DFT results

Crystal & Space group & Case & expt. & Theory & Result \\
\hline
Na$_8$Ta$_2$O$_9$ & #2 & - & - & DFT (PBE) & total magnetic moment per atom 0.00 Bohr magnetons per atom \\
AuCuSn$_2$ & #164 & -0.75% [1$\bar{1}$00] uniaxial strain & - & DFT (PBE) & E(ε) − E(0) 0.101 meV per atom; σ (uniaxial, tension positive) -0.248 GPa \\
beta-Si$_3$N$_4$ & - & under biaxial strain of +3% in the (11$\bar{2}$0) plane, other dimensions fixed & Si3N4 (amorphous): electron mass = 0.5 m_e (film, approximate value) & GFN1-xTB (tight binding) & CBM effective mass 1.37 m₀ \\
RbAl(CN$_2$)$_2$ & #140 & - & - & DFT (r2SCAN) & D$_{calc}$ 2.40 g/cm^3; energy relative to the most stable decomposition products -3 meV per atom; E$_{coh}$ 5.44 eV/atom \\